DFT results

When BaLa5In6 in P2/m is calculated with DFT-r2SCAN, the average Ba Bader charge is 1.04 e, the average La Bader charge is 1.18 e and the average In Bader charge is -1.16 e.

When K4IO5 in I4 is calculated with DFT-r2SCAN, the calculated smallest direct gap is 1.07 eV and the calculated SOC-corrected band gap is 0.93 eV.

When MnCo2PdNi4 in Pmmm is calculated with PBEsol+DMFT, the largest paramagnetic-state d-shell local moment at long times is 3.191 μB and the max. d-shell μ_inst is 3.446 μB.

We ran r²SCAN with HSE06 band edges on a Li substitutional on Sr (LiSr) in strontium selenite in P2_1/m (remark: further charges may be stable) and found that its unpaired-electron count n_unp at a net charge of 0 is 1 and its unpaired-electron count n_unp at a net charge of -1 is 0.00.

We ran DFT-r2SCAN on TiV2Pt in Ama2 and found that its shear modulus G is 103 GPa, its Young's modulus (Y) is 262 GPa, its Poisson's ratio (μ) is 0.27, its mass per unit volume is 9.95 g/cc and its modulus of hydrostatic compression is 188 GPa.

We ran DFT-r2SCAN on a neutral Rh vacancy in ScRh3Si7 in R-3c (Rh-rich) and found that its unrelaxed E_form is 4.72 eV and its ΔM_net is 0.0 μB.

When moissanite-6H (carborundum) is calculated with DFT-r2SCAN, the maximum longitudinal piezoelectric stress coefficient is 0.05 C m⁻², the highest longitudinal piezoelectric charge constant d is 0.1 pC/N, the maximum shear piezoelectric response d_shear is 0.1 pC/N, the magnitude of the hydrostatic piezoelectric strain constant is 0.0 pC/N, the maximum g33 over all directions is 0.9 mV m/N and the maximum thickness-mode electromechanical coupling coefficient k_t² is 0.0 %.

We ran r²SCAN+U on Rb3Mn2F7 in I4/mmm and found that its me* (DOS) is 0.50 m₀, its NC (300 K) is 8.9e+18 cm⁻³, its energy difference from the first conduction band to the next with the same spin is 1.35 eV, its hole effective mass mh* is 42 m₀, its m*_DOS,h is 29 m₀ and its effective density of states in the valence band at 300 K is 3.9e+21 cm⁻³.